First-principles data

Bi2ICl in C2/m by r2SCAN+rVV10 => net moment per formula unit 0.00 μB
CsKI2 in R-3m by r2SCAN+rVV10 => net moment per formula unit 0.00 μB
YNi3Al2 in P6/mmm by r²SCAN => net moment per formula unit 0.00 μB
PdPtSb2Se2 in Pca21 by r2SCAN+rVV10 => net moment per formula unit 0.00 μB
Li4Ti3O8 in F222 by r²SCAN => net moment per formula unit 0.00 μB
K4NaCrO4 in Pmmn by PBE+U (remark: another spin order may be lower) => net moment per formula unit 3.0 μB
NaCa(CN2)(N3) in P2/m by r²SCAN => net moment per formula unit 0.00 μB
Ba2PtH6 in Fm-3m by r²SCAN => net moment per formula unit 0.00 μB
NiCr2O4 in Imma by r2SCAN+U (remark: the magnetic order is undecided) => net moment per formula unit 0.00 μB
CeYS2 in R-3m by r²SCAN => net moment per formula unit 1.22 μB
NbAgCo4 in F-43m by LDA (remark: doubtful) => net moment per formula unit 2.44 μB
LaCo2P2 in P4/nmm by SOGGA => net moment per formula unit 0.66 μB
Ti10Ga3Sb3 in Fmm2 by r²SCAN => net moment per formula unit 0.00 μB
ThMnAl in Imma by r²SCAN => net moment per formula unit 0.00 μB
ZnMn2O4 in I41/amd by vdW-DF-cx (remark: in its own antiferromagnetic order) => net moment per formula unit 0.00 μB
CsSnCl3 in R3m by r2SCAN+rVV10 => net moment per formula unit 0.00 μB
tetragonal Na3SbS4 in P-421c by GGA-PBE => net moment per formula unit 0.00 μB
In2ZrBr6 in P21/c by r2SCAN+rVV10 => net moment per formula unit 0.00 μB
VCuGa in I4mm by r²SCAN => net moment per formula unit 0.00 μB
Ba2MnMoO6 in P4/mmm by r2SCAN+rVV10 (remark: another spin order may be lower) => net moment per formula unit 4.06 μB
NbN2 in P4/mmm by r²SCAN => net moment per formula unit 0.00 μB
Ag2CrZr2S6 in P2/c by r²SCAN => net moment per formula unit 0.00 μB
YTiO3 in Pca21 by r2SCAN+U => net moment per formula unit 0.00 μB
NiCu4Zn in Cmmm by r²SCAN => net moment per formula unit 0.00 μB
Ni4SiGeO8 in F-43m by mBJ (remark: another spin order may be lower) => net moment per formula unit 8.00 μB
CoCu in R-3m by GGA-PBEsol (remark: other calculations of this phase find no net moment) => net moment per formula unit 1.55 μB
La2Mg7 in R-3m by r2SCAN+rVV10 => net moment per formula unit 0.00 μB
LaSnI in R-3m by r2SCAN+rVV10 => net moment per formula unit 0.00 μB
WP8O12 in R-3m by r²SCAN => net moment per formula unit 0.00 μB
Ni16Ti7SnO32 in P-43m by HSE (remark: the magnetic order is undecided) => net moment per formula unit 16.00 μB
HfVSe2Te2 in P2/m by LAK (remark: another spin order may be lower) => net moment per formula unit 1.29 μB
Fe3InSnS2 in R-3m by r²SCAN => net moment per formula unit 6.99 μB